[r²SCAN+rVV10] cubic AlAs(110)/tetragonal AlInP2(100) [zincblende (110)] stack, lattice match 2 (remark: not checked against measurements): band offset VBM(AlAs) − VBM(AlInP2) = 0.11 eV, band offset CBM(AlAs) − CBM(AlInP2) = -0.02 eV
[r²SCAN+rVV10 with HSE06 band edges] bixbyite Gd2O3(110)/cubic Cu3VS4(110) stack (remark: 4f levels left out): band offset VBM(Gd2O3) − VBM(Cu3VS4) = -1.83 eV, band offset CBM(Gd2O3) − CBM(Cu3VS4) = 1.56 eV
[r²SCAN+rVV10 with HSE06 band edges] t-ZrO2(100)/hexagonal GaN(11-20) stack: band offset VBM(ZrO2) − VBM(GaN) = -1.99 eV, band offset CBM(ZrO2) − CBM(GaN) = 0.504 eV [expt.: the interface of GaN with ZrO2: valence band offset = 1 eV (GaN's edge is the higher, film, ZrO2 by atomic layer deposition, XPS), conduction band offset = 1.2 eV (ZrO2's edge is the higher, film, ZrO2 by atomic layer deposition, XPS)]
[r²SCAN+rVV10 with HSE06 band edges] cubic GaSb(110)/cubic LaAlO3(110) stack: band offset VBM(GaSb) − VBM(LaAlO3) = 3.73 eV, band offset CBM(GaSb) − CBM(LaAlO3) = -0.53 eV
[r²SCAN+rVV10 with dielectric-dependent hybrid r²SCAN band edges] F-43m InAs(110) on I-42d AgInSe2(110) (remark: not checked against measurements): band offset VBM(InAs) − VBM(AgInSe2) = 0.54 eV, band offset CBM(InAs) − CBM(AgInSe2) = -0.21 eV
[r²SCAN+rVV10 with HSE06 band edges] R-3c Ga2O3(0001) on P41212 TeO2(101): band offset VBM(Ga2O3) − VBM(TeO2) = 0.179 eV, band offset CBM(Ga2O3) − CBM(TeO2) = 0.688 eV
[r²SCAN+rVV10 with HSE06 band edges] SiC(110) (F-43m)/triclinic Mg2V2O7(001) stack: band offset VBM(SiC) − VBM(Mg2V2O7) = 2.42 eV, band offset CBM(SiC) − CBM(Mg2V2O7) = 0.42 eV
[r²SCAN+rVV10 with HSE06 band edges] tetragonal CuGaSe2(101)/tetragonal CuInSe2(101) stack: band offset VBM(CuGaSe2) − VBM(CuInSe2) = -0.0250 eV, band offset CBM(CuGaSe2) − CBM(CuInSe2) = 0.597 eV